First-principles data

TaWN2 (space group P3m1) by SevenNet-0 (machine-learned potential) => unit cell volume (16 atoms) 169.1 Å³, volume per atom 10.57 Å³